## η-AuSn₄ in Ccce
MACE-MPA-0 (machine-learned potential) results
lowest Γ-point phonon frequency excluding acoustic modes (imaginary reported as negative): 15.50 cm⁻¹

## ZrAuCu₄ in P6/mmm
SevenNet-l3i5 (machine-learned potential) results
lowest Γ-point phonon frequency excluding acoustic modes (imaginary reported as negative): 68.32 cm⁻¹

## Tl2SiSe3 in P-1, -1.6% biaxial strain in the (001) plane
HSE results
lowest Γ-point phonon frequency excluding acoustic modes (imaginary reported as negative): 23.21 cm⁻¹

## dhcp aluminum, +0.75% (0001) biaxial strain
EAM (force field) results
lowest Γ-point phonon frequency excluding acoustic modes (imaginary reported as negative): 83.10 cm⁻¹

## TiS (titanium monosulfide) in P6₃/mmc, -3.6% [11̄00] uniaxial strain
PET-MAD-S 1.6 (machine-learned potential) results
lowest Γ-point phonon frequency excluding acoustic modes (imaginary reported as negative): 219.2 cm⁻¹

## Te₂Se in R3m
PET-MAD-S 1.6+D3(BJ) (machine-learned potential) results
lowest Γ-point phonon frequency excluding acoustic modes (imaginary reported as negative): 78.24 cm⁻¹
isotropic average of the lattice thermal conductivity tensor at 300 K: 2.102 W m⁻¹ K⁻¹
κ_L (⊥ c, 300 K): 2.714 W m⁻¹ K⁻¹
phonon thermal conductivity along the c-axis at 300 K: 0.877 W m⁻¹ K⁻¹
average κ_L at 300 K (isotopically pure): 2.113 W m⁻¹ K⁻¹

## Cd2Hg4STe5 in P3m1, +1% uniaxial strain along [1-100]
Stillinger-Weber (force field) results
lowest Γ-point phonon frequency excluding acoustic modes (imaginary reported as negative): 20.56 cm⁻¹

## LiCdBiF₆ in P3
r²SCAN results
lowest Γ-point phonon frequency excluding acoustic modes (imaginary reported as negative): 65.69 cm⁻¹
mean clamped-ion dielectric constant: 2.949
long-wavelength index of refraction (isotropic average): 1.717
optical birefringence (extraordinary minus ordinary): 0.045

## Pt₃Al in Pm3̄m, +1.6% equibiaxial strain in (110), other strain components zero
GGA-PBEsol results
lowest Γ-point phonon frequency excluding acoustic modes (imaginary reported as negative): 88.47 cm⁻¹

## Pt4NbV3 in I4/mmm
r²SCAN results
lowest Γ-point phonon frequency excluding acoustic modes (imaginary reported as negative): 70.21 cm⁻¹

## Si4Ge3Sn in Cm, -2% biaxial strain in the (001) plane
GGA-PBEsol results
lowest Γ-point phonon frequency excluding acoustic modes (imaginary reported as negative): -28.17 cm⁻¹

## Ga₃AlPAs₃ in R3m, +2.4% (112̄0) biaxial strain
GFN1-xTB (tight binding) results
lowest Γ-point phonon frequency excluding acoustic modes (imaginary reported as negative): 41.39 cm⁻¹

## CdZn₄Se₄Te in R3m, -0.8% (112̄0) biaxial strain
r²SCAN results
lowest Γ-point phonon frequency excluding acoustic modes (imaginary reported as negative): 24.61 cm⁻¹

## Ti₂Pt₂Ni₂InAl in P4̄m2, +0.5% [001] uniaxial strain
GGA-PBEsol results
lowest Γ-point phonon frequency excluding acoustic modes (imaginary reported as negative): 66.37 cm⁻¹

## LiTlS in P3m1, [0001]–[11̄00] shear strain: +2.25%
GGA-PBEsol results
lowest Γ-point phonon frequency excluding acoustic modes (imaginary reported as negative): 106.8 cm⁻¹
mean clamped-ion dielectric constant: 7.450
long-wavelength index of refraction (isotropic average): 2.729

## Si3C in C2/m, +1.5% biaxial strain in the (001) plane, other dimensions held
Tersoff (force field) results
lowest Γ-point phonon frequency excluding acoustic modes (imaginary reported as negative): 153.4 cm⁻¹